Simulation summary

[r2SCAN] Ti₃VN₄ (titanium vanadium nitride) (space group Cmmm), point defect Mo_V, substitution level 1/4: electronic density of states near the Fermi level (within about 0.4 eV) = 0.468 states/eV per atom
[PBEsol] SnGe₁₂Si₃ (space group P3m1): E_f = 0.04 eV atom⁻¹
[r2SCAN] Ba2ScZn3Sn4 (space group P-4m2): Sc NQCC (absolute value) = 6.19 MHz, highest Sc NQR frequency = 1.33 MHz
[r2SCAN + SOC] GaAlTe₃ (gallium aluminum telluride) (space group Cc), mobile electrons (remark: The undoped crystal's own electrons and holes change the coefficient by 10 μV/K or more up to 10¹⁸ per cm³ at 900 K, and the second set's often at heavier doping and lower temperature too. Those values hang on the gap, and on giving electrons and holes the same relaxation time. r2SCAN usually makes a gap too narrow. HSE06 gives these bands a gap of 1.23 eV): maximum power factor per unit relaxation time (PF/τ) for Seebeck magnitudes ≥ 100 μV/K at 600 K = 13 ×10¹⁰ W/(m K² s), maximum power factor per unit relaxation time (PF/τ) for Seebeck magnitudes ≥ 100 μV/K at 900 K = 29 ×10¹⁰ W/(m K² s)
[r2SCAN] Mn-Al compound Mn₃Al₅ (space group I4/mmm): ρ_calc = 4.42 g/cc, atomization energy per atom = 3.74 eV atom⁻¹, Fermi-level density of states = 0.285 per eV per atom
[r2SCAN+U] Ag₂Ni₄Mn₃Fe(PO₄)₆ (space group C2): ρ_calc = 4.75 g/cc, signed distance to the hull of all other phases (positive above) = 7 meV/atom
[r2SCAN] Nb-Mo-Ru compound Nb₁₄MoRu (space group Cmmm): spectral reflectance R(λ) at 450 nm = 58 %, spectral reflectance R(λ) at 550 nm = 61 %, spectral reflectance R(λ) at 633 nm = 62 %, spectral reflectance R(λ) at 650 nm = 62 %
[LDA] GeInSbSe (space group P3m1), with the lattice vectors of GeGaSbSe (remark: doubtful: it relaxed to a cell whose proportions differ from the given one's by over 8%): lowest optical-branch frequency at the BZ center (negative for an imaginary mode) = 42.82 cm^-1
[r2SCAN] ZrNbAu₂Ge₄ (zirconium niobium gold germanide) (space group P4mm): Re ε_r at 633 nm wavelength = 4.2, ε_2 at 633 nm = 32
[r2SCAN+U] AlV₃O₆ (aluminum vanadium oxide) (space group C2): hole effective mass along a = 42 m_0
[Meep, on r2SCAN] AlTi4N3 (space group P63/mmc): wire-grid PER at 365 nm = 19.0 dB, transmission of the wire grid at 365 nm = 63 %
[r2SCAN + SOC] Fe-Ru-Al compound FeRu₂Al₃ (space group P4/mmm): orbital contribution to the Fe magnetic moment with spins oriented along the c axis = 0.040 Bohr magnetons, orbital contribution to the Ru magnetic moment with spins oriented along the c axis = 0.005 Bohr magnetons
[r2SCAN+rVV10] GaIrSe₃ (gallium iridium selenide) (space group P2₁/m): CBM effective mass = 1.10 m_0
[r2SCAN] Na₃Li₂AgCl₆ (sodium lithium silver chloride) (space group C2/m): hull distance = 17 meV/atom, atomization energy per atom = 3.25 eV atom⁻¹, ρ_calc = 2.75 g/cc
[r2SCAN+rVV10] AgAsSe3 (space group P21/c): ρ_calc = 5.49 g/cc, signed distance to the hull of all other phases (positive above) = 40 meV/atom, atomization energy per atom = 2.94 eV atom⁻¹
[r2SCAN+D3(BJ)-ATM] Fr₂LuAgBr₆ (francium lutetium silver bromide) (space group Fm3̄m), ε_[110] = -0.75%, uniaxial: lowest optical-branch frequency at the BZ center (negative for an imaginary mode) = 24.32 cm^-1, one-third of the trace of the high-frequency dielectric tensor = 3.483, long-wavelength refractive index n_∞ averaged over polarisation directions = 1.866
[r2SCAN] La-Au-Zn-Sn compound La₂Au₃Zn₄Sn (space group P4̄m2): Fermi-level DOS including spin-orbit effects = 0.59 per eV per atom
[PBEsol] V-Rh-Ga compound VRh₃Ga₂ (space group P4/mmm): mean atomic volume = 13.3 Å³/atom
[r2SCAN] Ca-La-Pd-Pt compound Ca₂La₂PdPt₂ (space group C2/m): closest La–Pd contact distance = 2.94 Å, closest Ca–Pd contact distance = 2.97 Å, nearest-neighbour Pt–Pt distance = 2.97 Å
[r2SCAN] BaPb₂F₆ (barium lead fluoride) (space group C2/m): theoretical SOC-corrected minimum direct gap = 4.01 eV
[HSE06] La₄N₂S₃ (space group C2/m): theoretical smallest direct band-gap energy E_g,dir = 2.22 eV, theoretical electronic band gap E_g with SOC included = 2.17 eV
[r2SCAN+rVV10] K₂Cu(CO₃)₂ (space group Fdd2): site magnetic moment (max.) = 0.66 Bohr magnetons, μ_0M_s = 0.08 T, E(lowest non-FM order) − E(FM) = 1 meV per magnetic atom
[r2SCAN] Ti8MnAl2 (space group Immm): average net Bader charge per Ti atom = 0.65 e, average net Bader charge per Mn atom = -2.20 e, average net Bader charge per Al atom = -1.51 e
[r2SCAN+rVV10] GaSb (110) [F4̄3m]/Th₃P₄ (110) [I4̄3d]: W_sep = 1.22 J m⁻², smallest cross-interface atomic separation = 2.44 Å, interface dipole = 0.34 eV
[r2SCAN] Sc-Hf-Pd compound Sc₂HfPd (space group P4/mmm): Re ε_r at 633 nm wavelength = -8.2, ε_2 at 633 nm = 14
[r2SCAN+U] CaMnFeF₆ (calcium manganese iron fluoride) (space group P4₂nm), temp. 300 K: lattice thermal conductivity κ_L of an individual 100 nm crystallite along the a axis = 2.8 W/mK, κ_L along b in a single 100 nm grain = 2.8 W/mK, c-axis lattice thermal conductivity of a single 100 nm grain = 3.6 W/mK
[MACE-MPA-0 (machine-learned potential)] Ta₄Fe₅Ge (tantalum iron germanide) (space group P4/mmm): E_f = -0.14 eV atom⁻¹
[rev-vdW-DF2] Ti2Nb3CN4 (space group P-6m2): electronic density of states near the Fermi level (within about 0.2 eV) = 0.564 states/eV per atom
[r2SCAN with HSE06 band edges] IrSbP (space group P2₁/c), point defect N_P, growth conditions giving the lowest defect formation energy: formation energy at the VBM for charge state 0 = 2.96 eV, formation energy at the VBM for charge state -2 = 5.98 eV
[r2SCAN+U+rVV10] Fe₂RuBr₈ (iron ruthenium bromide) (space group C2/m): magnetization M = 0.00 μB/atom
[r2SCAN+rVV10] Tl2SrI8 (space group C2/m): average net Bader charge per Tl atom = 0.76 e, average net Bader charge per Sr atom = 1.55 e, average net Bader charge per I atom = -0.38 e
[r2SCAN+rVV10] CsBiSeS (space group R3m): hull distance = 3 meV/atom, atomization energy per atom = 3.20 eV atom⁻¹, ρ_calc = 5.92 g/cc, formation energy per atom including spin-orbit coupling = -0.845 eV atom⁻¹